Calculated properties

r2SCAN+rVV10 predicts that C13H9N3O (Cc) has an E above hull of 294 meV/atom, a cohesive energy per atom of 5.30 eV per atom and a density of 1.45 g/cm^3.

r2SCAN+rVV10 predicts that orthorhombic NaLiWS4 (Cmcm, #63) has an E above hull of 61 meV/atom, a cohesive energy per atom of 4.30 eV per atom, a density of 3.39 g/cm^3 and an energy of formation including the spin-orbit interaction of -0.945 eV per atom.

r2SCAN+U predicts that trigonal RbCaNpCl6 (P-31c, #163) has an E above hull of 41 meV/atom and a density of 3.03 g/cm^3.

DFT (r2SCAN) gives Li3Dy2ErSe6 (C2/m) (remark: 4f levels left out) an E above hull of 0.0 meV/atom and a density of 5.95 g/cm^3.

r2SCAN+rVV10 gives Na2BaU2S7 (I4/mmm) an E above hull of 70 meV/atom, a cohesive energy per atom of 4.86 eV per atom, a density of 4.68 g/cm^3 and an energy of formation including the spin-orbit interaction of -1.701 eV per atom.

r2SCAN+rVV10 gives monoclinic K3AcSc2Te6 (C2/m, #12) an E above hull of 30 meV/atom, a cohesive energy per atom of 4.05 eV per atom, a density of 4.74 g/cm^3 and an energy of formation including the spin-orbit interaction of -1.539 eV per atom.

r2SCAN+rVV10 predicts that tetragonal UP2Se6 (P4_2/m, #84) has an E above hull of 0.0 meV/atom, a cohesive energy per atom of 3.86 eV per atom, a density of 5.06 g/cm^3 and an energy of formation including the spin-orbit interaction of -0.601 eV per atom.

DFT (r2SCAN) gives trigonal BaAgCuF6 (P312, #149) an E above hull of 61 meV/atom, a cohesive energy per atom of 3.98 eV per atom and a density of 4.69 g/cm^3.

DFT (r2SCAN) gives monoclinic EuSi(PO4)2 (C2/m, #12) an E above hull of 32 meV/atom, a cohesive energy per atom of 5.81 eV per atom and a density of 4.39 g/cm^3.

r2SCAN+rVV10 predicts that monoclinic C6H4ClN3O5 (P2_1/c, #14) has an E above hull of 621 meV/atom, a cohesive energy per atom of 4.66 eV per atom and a density of 1.84 g/cm^3.

DFT (r2SCAN) gives tetragonal Mg3NpN4 (I4/mmm, #139) an E above hull of 0.0 meV/atom, a cohesive energy per atom of 4.83 eV per atom, a density of 6.77 g/cm^3 and an energy of formation including the spin-orbit interaction of -1.272 eV per atom.

DFT (r2SCAN) predicts that orthorhombic Nd2HfS5 (Pnma, #62) (remark: 4f levels left out) has an E above hull of 0.0 meV/atom, a density of 6.08 g/cm^3 and an energy of formation including the spin-orbit interaction of -2.188 eV per atom.

r2SCAN+U predicts that tetragonal SrCuMg30O32 (P4/mmm, #123) has an E above hull of 52 meV/atom and a density of 3.77 g/cm^3.

r2SCAN+rVV10 gives monoclinic CaReO4I (C2/m, #12) an E above hull of 13 meV/atom, a cohesive energy per atom of 5.38 eV per atom, a density of 4.06 g/cm^3 and an energy of formation including the spin-orbit interaction of -2.068 eV per atom.

DFT (r2SCAN) predicts that tetragonal Mg2SeS (I-42d, #122) has an E above hull of 22 meV/atom, a cohesive energy per atom of 3.78 eV per atom and a density of 2.71 g/cm^3.

r2SCAN+rVV10 predicts that triclinic C18H12F3NO3 (P-1, #2) has an E above hull of 267 meV/atom, a cohesive energy per atom of 5.29 eV per atom and a density of 1.59 g/cm^3.

r2SCAN+rVV10 predicts that rhombohedral Re6Se7I4 (R3c, #161) has an E above hull of 0.0 meV/atom, a cohesive energy per atom of 4.70 eV per atom, a density of 7.42 g/cm^3 and an energy of formation including the spin-orbit interaction of -0.390 eV per atom.

DFT (r2SCAN) gives monoclinic Sr3CeNp2N6 (C2/m, #12) an E above hull of 3 meV/atom, a cohesive energy per atom of 5.29 eV per atom, a density of 7.87 g/cm^3 and an energy of formation including the spin-orbit interaction of -1.395 eV per atom.

DFT (r2SCAN) predicts that LaPdSbO6 (P312) has an E above hull of 0.0 meV/atom, a cohesive energy per atom of 4.98 eV per atom, a density of 6.19 g/cm^3 and an energy of formation including the spin-orbit interaction of -1.906 eV per atom.

r2SCAN+rVV10 gives rhombohedral Cs3Rb3CdBr8 (R-3m, #166) an E above hull of 54 meV/atom, a cohesive energy per atom of 2.99 eV per atom and a density of 3.53 g/cm^3.

DFT (r2SCAN) predicts that rhombohedral FeTc3O12 (R3c, #161) has an E above hull of 0.0 meV/atom, a cohesive energy per atom of 5.06 eV per atom and a density of 3.13 g/cm^3.

r2SCAN+rVV10 predicts that Cs3K3CdCl8 (R-3m) has an E above hull of 56 meV/atom, a cohesive energy per atom of 3.24 eV per atom and a density of 2.80 g/cm^3.

DFT (r2SCAN) gives triclinic SrWON2 (P1, #1) an E above hull of 13 meV/atom, a cohesive energy per atom of 6.03 eV per atom, a density of 8.14 g/cm^3 and an energy of formation including the spin-orbit interaction of -1.579 eV per atom.

r2SCAN+rVV10 predicts that monoclinic CsGaUS4 (P2_1/m, #11) has an E above hull of 41 meV/atom, a cohesive energy per atom of 4.62 eV per atom, a density of 5.02 g/cm^3 and an energy of formation including the spin-orbit interaction of -1.452 eV per atom.

r2SCAN+U predicts that crednerite CuMnO2 has an E above hull of 0.0 meV/atom and a density of 5.40 g/cm^3. In experiments on it, the density is 5.49 g/cm³ (crednerite, calculated from cell).

DFT (r2SCAN) gives monoclinic Sr2Cu (C2/m, #12) an E above hull of 53 meV/atom, a cohesive energy per atom of 2.49 eV per atom and a density of 3.51 g/cm^3.

r2SCAN+rVV10 predicts that monoclinic C15H6F4INO (P2_1, #4) has an E above hull of 356 meV/atom, a cohesive energy per atom of 5.35 eV per atom, a density of 2.18 g/cm^3 and an energy of formation including the spin-orbit interaction of -0.272 eV per atom.

r2SCAN+rVV10 predicts that monoclinic TlCa2ScBr8 (P2/m, #10) has an E above hull of 72 meV/atom, a cohesive energy per atom of 3.80 eV per atom, a density of 4.12 g/cm^3 and an energy of formation including the spin-orbit interaction of -1.881 eV per atom.

r2SCAN+rVV10 predicts that orthorhombic KTl2VS4 (Pmn2_1, #31) has an E above hull of 79 meV/atom, a cohesive energy per atom of 3.72 eV per atom, a density of 4.36 g/cm^3 and an energy of formation including the spin-orbit interaction of -0.833 eV per atom.

r2SCAN+rVV10 gives trigonal LiTlCeBr6 (P-31c, #163) an E above hull of 34 meV/atom, a cohesive energy per atom of 3.48 eV per atom, a density of 4.56 g/cm^3 and an energy of formation including the spin-orbit interaction of -1.547 eV per atom.

r2SCAN+U gives tetragonal K2NpF8 (I4/mmm, #139) an E above hull of 25 meV/atom and a density of 3.65 g/cm^3.

DFT (r2SCAN) predicts that tetragonal Tl2TcClF5 (I4mm, #107) has an E above hull of 34 meV/atom, a cohesive energy per atom of 3.90 eV per atom, a density of 6.05 g/cm^3 and an energy of formation including the spin-orbit interaction of -2.064 eV per atom.